AgPd₂Sn in P4/mmm | DFT (LDA) (remark: doubtful: the cell and its end members may not have kept one structure) | energy of mixing from Pd3Sn and Ag3Sn in the Pm-3m structure -6.180 meV/atom
CdPbAsSb in Cc | rVV10 | density of states within about 0.2 eV of the Fermi level 0.152 states/eV per atom
Sr₂Au₄ZnGaIn₂ in C222 | MACE-MPA-0 (machine-learned potential) | formation energy -0.54 eV per atom
Mg₂PuOsO₈ in Cmmm | DFT (r2SCAN) | energy above hull 30 meV/atom | cohesive energy 5.41 eV/atom | density 7.26 g/cm³
Sc₂CoAl₃ in P6₃/mmc | DFT (r2SCAN) | interband ε2 (0.5 eV) 63 | interband ε2 (0.75 eV) 53 | interband ε2 (1 eV) 37 | interband ε2 (1.25 eV) 32 | interband ε2 (1.5 eV) 27 | interband ε2 (2 eV) 25
SrAu₂GaSn in I4̄m2 | DFT-PBEsol | bulk modulus 73 GPa
InTiWN2 in P4/nmm | DFT (r2SCAN) | density 8.95 g/cm³ | cohesive energy 5.83 eV/atom | states at Fermi level 0.33 per eV per atom
K₃Au₃Sb₂ in R3̄m | r2SCAN+rVV10 | electrons per atom (filled shells, Sb 5p) 4.2 | band centre from the valence band top (filled shells, Sb 5p) -1.75 eV
La₃In₂Ga₄ in C2/m | DFT (r2SCAN) | interband ε2 (0.5 eV) 23 | interband ε2 (0.75 eV) 13 | interband ε2 (1 eV) 16 | interband ε2 (1.25 eV) 27 | interband ε2 (1.5 eV) 25 | interband ε2 (2 eV) 16
PtNiCu₂ in I4/mmm, Rh substituting for Ni (RhNi), 1 out of 8 | DFT-PBEsol | density of states within about 0.4 eV of the Fermi level 1.358 states/eV per atom | spin polarisation near the Fermi level -8.80 % | net spin moment of the cell 1.662 μB | largest spin moment on one atom 0.187 μB
hexagonal BN, B-vacancy pair (BN–VN) | hybrid DFT (HSE06) (remark: B_N–v_N(-2) has rearranged away from the named sites) | binding energy (positive if they attract) (Fermi level at the conduction band's bottom) 0.07 eV
CaAlF5 in Immm | DFT (r2SCAN) | electron mass (along b) 0.56 m_e | electron mass (along a) 0.62 m_e | electron mass (along c) 0.69 m_e
Ca₃Mg₂Ga₄ in C2/m | DFT (r2SCAN) (remark: without LO-TO splitting) | highest zone-center phonon frequency 269 cm⁻¹
CrTiS₄ in P2/m | r2SCAN+rVV10 | magnetisation 0.23 T | spin polarisation at Fermi level 65 %
C2N2Se in Cmce, at 8 GPa | HSE06+D3(BJ) | computed band gap 3.91 eV
MgTa₄Rh₅ in P4/mmm | DFT (r2SCAN) | states at the Fermi level 0.78 per eV per atom
La₃SbS₆ in Cmc2₁, antisite S on the Sb sublattice (SSb) | r2SCAN+rVV10 with HSE06 band edges (remark: further charges may be stable) | unpaired electrons (charge 0) 1 | unpaired electrons (charge -1) 0.00
Ni₄Pd₂Pt₃ in C2/m | DFT (r2SCAN) | plasma frequency 4.77 eV | rms Fermi velocity 3.19 ×10⁵ m/s | resistivity times mean free path 9.09 ×10⁻¹⁶ Ω m² | lowest plasma frequency 4.46 eV | highest plasma frequency 4.97 eV | resistivity times mean free path along best axis 8.76 ×10⁻¹⁶ Ω m²
TaNi₂Ga deposited on H-terminated diamond(111) | DFT (r2SCAN) | interface energy 0.51 J/m²
MgIn₂GeN₄ in I4̄2m | r2SCAN+rVV10 | volume 13.5 Å³ per atom
fluorite-type LaH₂ in Fm3̄m | revPBE | formation energy -0.56 eV per atom [experiment: formation enthalpy = -210 kJ/mol]
AgMg2AlSe4 in I-42m, interstitial H | r2SCAN+rVV10 with HSE06 band edges (remark: further charges may be stable) | transition level above valence band (+1/-1) 1.65 eV | transition level below conduction band (+1/-1) 1.25 eV
ZrSn₂S₄Se₂ in P3m1, +3% axial strain along [112̄0] at fixed cross-section | HSE06+D3(BJ) | computed band gap 1.26 eV
Sc2Pd5Pt in Pbam | DFT (r2SCAN) | nearest neighbours (Sc–Pd) 2.80 Å | nearest neighbours (Sc–Pt) 2.80 Å | nearest neighbours (Pd–Pd) 2.81 Å | nearest neighbours (Pd–Pt) 2.81 Å
LiVO2(TeO3) in P212121, Mg on Li's site | r2SCAN with HSE06 band edges | unpaired electrons (charge +1) 0.00 | unpaired electrons (charge 0) 1
ZrSnCl₆ in P3̄1c | r2SCAN+rVV10 shifted to the HSE06 gap | refractive index at 589 nm (across c) 2.20 | refractive index at 589 nm (along c) 1.97
1T-TiTe2 in P-3m1, Zr substituting for Ti, 1 in 9 | r2SCAN+D3(BJ)-ATM | substitution energy -0.54 eV
HfZrMo4 in F-43m | DFT (r2SCAN) | field gradient Vzz (Hf) 0.00 ×10²¹ V/m² | field gradient Vzz (Zr) 0.00 ×10²¹ V/m² | field gradient Vzz (Mo) 0.92 ×10²¹ V/m² | field gradient's asymmetry (Mo) 0.00 | quadrupole coupling size (Mo) 0.490 MHz | highest NQR line (Mo) 0.147 MHz
AgAl₃As₂Te₂ in P4̄m2 | r2SCAN+rVV10 | electron density of states mass 0.71 m_e | effective density of conduction states at 300 K 1.5e+19 per cm³ | distance to the next conduction band 0.19 eV | hole mass 0.71 m_e | hole density of states mass 4.1 m_e | effective density of valence states at 300 K 2.1e+20 per cm³
ZnHfTeO6 in P312 | DFT (r2SCAN) | density 7.26 g/cm³ | energy above competing phases 160 meV/atom | cohesive energy 5.00 eV/atom
CePa₃O₈ in R3̄m | DFT (r2SCAN) | volume 13.7 Å³ per atom
HoNiSi2 in Cmcm | DFT (r2SCAN) | elastic constant (C44) 93.8 GPa | elastic constant (C55) 75.2 GPa | elastic constant (C66) 83.0 GPa